With r²SCAN+rVV10, we obtain for amorphous N55Si45 at 3.076 g/cm³ (remark: a learned potential made the glass) a minimum thermal conductivity at 300 K (Cahill-Pohl model) of 1.6 W/(m K), a high-temperature amorphous limit of thermal conductivity (Cahill–Pohl) of 2.5 W/(m K), a P-wave velocity VP of 10.4 km/s and a transverse sound velocity vt of 5.98 km/s.

With r²SCAN+rVV10, we obtain for amorphous Hf51Sr30Zr19 oxide (remark: a learned potential made the glass) a minimum thermal conductivity at 300 K (Cahill-Pohl model) of 0.79 W/(m K), a high-temperature amorphous limit of thermal conductivity (Cahill–Pohl) of 0.86 W/(m K), a P-wave velocity VP of 4.48 km/s and a transverse sound velocity vt of 2.28 km/s.

Calculations on melt-quenched amorphous Ta0.72Si0.28O2.36 with r²SCAN+rVV10 (remark: a learned potential made the glass) yield a minimum thermal conductivity at 300 K (Cahill-Pohl model) of 0.75 W/(m K), a high-temperature amorphous limit of thermal conductivity (Cahill–Pohl) of 0.80 W/(m K), a P-wave velocity VP of 4.00 km/s and a transverse sound velocity vt of 2.31 km/s.

With r²SCAN+rVV10, we obtain for melt-quenched amorphous Sn0.75Al0.17In0.08O1.875 (remark: a learned potential made the glass) a minimum thermal conductivity at 300 K (Cahill-Pohl model) of 1.0 W/(m K), a high-temperature amorphous limit of thermal conductivity (Cahill–Pohl) of 1.2 W/(m K), a P-wave velocity VP of 5.49 km/s and a transverse sound velocity vt of 2.87 km/s.